Crystal, Symmetry, Case, experiment, Theory, Remark, Result
rutile TiO2, P42/mnm, "Er on Ti's site, in the growth that favours it most", -, r²SCAN with HSE06 band edges, further charges may be stable, energy of formation for net charge -1 with the electron chemical potential at the VBM 3.00 eV
tetragonal Co3Mn4, I4/mmm, -, -, r²SCAN, -, cell volume per atom 11.9 Å3/atom
tetragonal SnAg2CaS4, I-42m, -, -, r²SCAN and r²SCAN+rVV10, signs depend on the cell's orientation, linear electrooptic coefficient r41 (ionic term) 2.17 pm/V; linear electrooptic coefficient r63 (ionic term) 0.55 pm/V
rhombohedral VTiMg2N4, R-3m, -, -, r²SCAN, -, shear modulus 166 GPa; Young's modulus (Y) 400 GPa
tetragonal potassium vanadyl phosphate, P4/n, -, -, r²SCAN+U, -, shear modulus 22 GPa; Young's modulus (Y) 54 GPa
monoclinic TaAlS4, P2/m, -, -, r²SCAN with spin–orbit coupling, -, valence-band spin-splitting energy 0.00 meV; linear-in-k valence-band spin-splitting parameter 0.00 eV Å; SOC-induced conduction-band spin splitting 0.00 meV; spin-splitting coefficient α for conduction electrons 0.00 eV Å
orthorhombic zinc hypophosphite, Pmma, Zn(2p3/2) photoemission peak, -, HSE06, -, binding energy relative to the valence band maximum 1016.31 eV
trigonal InNi2PdSb, P3m1, -, -, MACE-MPA-0 (machine-learned potential), -, lowest optical-branch frequency at the BZ center (negative for an imaginary mode) 73.09 cm^-1
triclinic MgMn2P2O8F2, P1, -, -, r²SCAN+U, -, Weiss temperature 16 K
monoclinic YSeO3F, P21/m, -, -, r²SCAN, -, CBM effective mass 1.90 m_0
tetragonal LiKF2, P4/nmm, -, -, r²SCAN, -, K 3p electron count per atom (filled states) 6.0; occupied K 3p band center relative to the valence band maximum -9.83 eV; F 2p electron count per atom (filled states) 5.8; occupied F 2p band center relative to the valence band maximum -0.91 eV
PrNi5, P6/mmm, -, "a = 4.968, c = 3.973 Å (D2d), density = 8.55 g/cm³ (CaCu5 type, X-ray density from lattice constants)", PBEsol, -, unit cell dimension a 4.787 Å; lattice parameter c 3.927 Å; volumetric mass density 9.254 g/cm³; mean NN distance 2.458 Å; shortest Pr–X distance (X in the first shell) 2.764 Å; longest Pr–neighbour distance in the first coordination sphere 3.096 Å
melt-quenched amorphous Hf0.58Al0.42O1.608N0.121, -, -, -, r²SCAN+rVV10, a learned potential made the glass, gravimetric density 7.423 g/cm³; Young's modulus (Y) 155.470 GPa; average cation CN 5.599; average bond length d_avg 2.010 Å; per-atom formation energy -3.377 eV per atom
NaTlAgCl3, P21/m, -, -, r²SCAN+rVV10, -, valence-band separation Ev1 − Ev2 0.08 eV
orthorhombic Fe3MnO5, Cmcm, -, -, r²SCAN+U, -, cell volume per atom 10.2 Å3/atom
tetragonal LaAg3Ca2, P4/mmm, -, -, SevenNet-0 (machine-learned potential), -, cell volume per atom 26.6 Å3/atom